DFT results

Crystal; Symmetry; Case; Method; Calculated band gap [eV]
Li3 Mg1 N3 Zn2; Imm2, No. 44; -; DFT-HSE06; 2.45
B2 MgPd; -; -1% biaxial strain in the (001) plane; DFT (LDA); 0.00